First-principles data

Ba2Nb5O9 [P4/mmm, tetragonal] was studied in r²SCAN, where its electronic DOS at the Fermi energy equals 0.14 per eV per atom.
Within r2SCAN with HSE06 band edges, Zr on La's site in LaMg2NbN4 [Pmn21] (remark: further charges may be stable) is found to have a zero-phonon line (ZPL) for hole capture at q = 0 of 2.91 eV, a Franck–Condon relaxation energy on hole trapping by the 0 charge state of 0.74 eV, a ⟨ħω⟩ (h⁺ capture, initial q = 0) of 57 meV, a lower-bound estimate of the Huang–Rhys parameter S for hole trapping in charge state 0 of 13.0, a crossing-point barrier for nonradiative multiphonon hole capture by the center in charge state 0 of 1.57 eV and an emission maximum assuming radiative hole capture by a center of charge 0 of 2.16 eV.
Within r²SCAN, copper(I) tetrachloroaluminate [P-42c, tetragonal] is found to have a G-modulus of 7.9 GPa, a Young's modulus E of 20.1 GPa, a transverse contraction ratio of 0.28, a density ρ of 2.61 g/cm3, a B of 13.7 GPa and a universal anisotropy index A^U of 1.4.
Within DD-RSH-CAM, Si incorporated on the Al sublattice in CuAlTeS [Cc, monoclinic] is found to have a (+1/0) CTL above the VBM of 1.95 eV, a donor ionization energy (+1/0) of 1.03 eV, an acceptor ionization energy (0/-1) of 1.96 eV and a (0/-1) CTL below the CBM of 1.02 eV.
Lu16Bi15AuO48 [P1, triclinic] (non-spin-polarized) was studied in r²SCAN, where its density ρ equals 9.46 g/cm3 and its crystal binding energy relative to isolated atoms equals 5.52 eV/atom.
Cs2Mg2Po3 [C2/m] was studied in r2SCAN+rVV10 shifted to the HSE06 gap, where its calculated onset energy in excess of the band gap Eg equals 0.72 eV, its direct absorption edge (α = 10 μm⁻¹) equals 3.09 eV, its direct optical absorption coefficient α at λ = 589 nm equals 0.63 per μm and its η_max of an ideal 0.5 μm thick solar cell (direct transitions only) equals 16.7 %.
Sr3FeN3 [P63/m] was studied in r²SCAN, where its mean atomic volume equals 18.9 Å³/atom.
Within r2SCAN+D3(BJ)-ATM, AgCuZn2 [I4/mmm, tetragonal] is found to have a calculated bandgap of 0.00 eV.
Within full matrix elements in PBEsol, on HSE06's bands, Cu2InGaO4 [P-3m1, trigonal] is found to have a μe from full e–ph matrix elements of 190 cm2/V·s.
Within PBEsol, SrMgLaIn [P4mm, tetragonal] is found to have an electronic density of states near the Fermi level (within about 0.2 eV) of 0.818 states/eV per atom, a mean Fermi speed of 2.785 10⁵ m/s, a G_Hill of 16.13 GPa, a Hill-averaged Young's modulus of 41.58 GPa, a c11 of 42.11 GPa and a c12 of 27.23 GPa.
KCoTiS3 [P2_1/m, monoclinic] was studied in r²SCAN, where its Curie–Weiss temperature equals -243 K.
NiPd2Zn [I4/mmm, tetragonal] was studied in r²SCAN, where its mean Bader basin volume V_Bader of Ni equals 11.2 Å^3, its mean Bader basin volume V_Bader of Pd equals 15.9 Å^3 and its mean Bader basin volume V_Bader of Zn equals 10.8 Å^3.
Within r2SCAN+rVV10, BaAu2Bi2 [P4/nmm] is found to have a resistivity × MFP, worst axis of 54.9 ×10⁻¹⁶ Ω m².
HfRhIrPt [Pmmm, orthorhombic] was studied in r²SCAN, where its absorptive part of the interband relative permittivity at 3 eV equals 30 and its absorptive part of the interband relative permittivity at 5 eV equals 13.
MgNi4Al3 [P4/mmm] was studied in r²SCAN, where its absorptive part of the interband relative permittivity at 3 eV equals 9.8 and its absorptive part of the interband relative permittivity at 5 eV equals 8.0.
LaZn3Ge(213) surface [I4mm, tetragonal] was studied in r²SCAN, where its specific surface energy equals 1.21 J m-2.
La2NTe [Cccm, orthorhombic] was studied in r2SCAN+rVV10, where its hole effective mass along [001] equals 0.55 m₀ and its mh* along a equals 0.73 m₀.
Sn3ZnO4 [Amm2, orthorhombic] (biaxial ε∥ = -1%, (001) plane) was studied in r2SCAN+D3(BJ), where its strain energy per atom equals 2.013 meV per atom and its average of the two in-plane principal stresses (tension taken as positive) equals -1.915 GPa.
Ga3Bi5 [R3m, rhombohedral] was studied in r2SCAN+rVV10, where its mean atomic volume equals 32.7 Å³/atom.
Within r²SCAN, ThRhAl [P-62m, hexagonal] is found to have a mean Bader basin volume V_Bader of Th of 22.3 Å^3, a mean Bader basin volume V_Bader of Rh of 26.7 Å^3 and a mean Bader basin volume V_Bader of Al of 12.6 Å^3.
Within r2SCAN + SOC, LiRaVF6 [C2, monoclinic] is found to have a μ₀M_spin of 0.17 T.
Within r2SCAN+rVV10, Sc6Sn2C [P-3m1, trigonal] (remark: doubtful: it includes the strain energy of another functional's geometry) is found to have an E_form of -0.70 eV/atom.
Within HSE06, TaRhCoZn [I-4m2] is found to have a lowest zone-centre optic mode frequency (negative when imaginary) of 144.6 cm⁻¹.
Within r²SCAN, normal spinel dilithium tetrachlorozincate is found to have a static relative permittivity of 8.0.
kukharenkoite-(La) (Ba2La(CO3)3F) was studied in r²SCAN, where its pressure coefficient of the highest-frequency mode equals 6.4 cm-1/GPa, its Grüneisen parameter of the highest-frequency mode equals 0.30, its minimum mode Grüneisen parameter for frequencies at or above 50 cm-1 equals -0.04 and its B equals 70 GPa.
Rb4PbO4 [P-1] was studied in r²SCAN, where its one-dimensional rms displacement of Rb atoms at 0 K equals 0.053 Å, its one-dimensional rms displacement of Pb atoms at 0 K equals 0.035 Å and its one-dimensional rms displacement of O atoms at 0 K equals 0.073 Å.
Within r2SCAN+rVV10, C7H5Br2NO2 [P-1, triclinic] is found to have a C 2p electron count per atom (filled states) of 2.7, a centre of gravity of the occupied C 2p states with respect to the top of the valence band of -5.49 eV, a H 1s electron count per atom (filled states) of 0.6, a centre of gravity of the occupied H 1s states with respect to the top of the valence band of -7.05 eV, an O 2p electron count per atom (filled states) of 4.6 and a centre of gravity of the occupied O 2p states with respect to the top of the valence band of -5.40 eV.
Within r2SCAN + SOC, Ag4Br3Cl [Pmmn, orthorhombic] is found to have a valence-band spin splitting of 0.00 meV, a k-linear spin-splitting coefficient of the valence band of 0.00 eV Å, a spin splitting ΔCB of 0.00 meV and a spin-splitting strength α in the conduction band of 0.00 eV Å.
The (010) surface of Ag2PdO2 [Immm] (4.5 Å film) was studied in HSE06, where its calculated bandgap equals 0.43 eV.
MgHg5Te6 [P3m1] (+0.5% uniaxial strain along [11-20]) was studied in LAK, where its calculated bandgap equals 0.00 eV.
Holes in RuAl2 [Fddd] was studied in HSE06 + SOC, where its S (900 K, doping 1e+18 cm⁻³) equals 252 μV/K, its S (900 K, doping 1e+19 cm⁻³) equals 257 μV/K and its S (900 K, doping 1e+20 cm⁻³) equals 110 μV/K.
An As vacancy in AgSnO(AsO4) [C2/c, monoclinic] was studied in r2SCAN with HSE06 band edges (remark: further charges may be stable), where its number of unpaired electrons (q = 0) equals 1 and its number of unpaired electrons (q = -2) equals 1.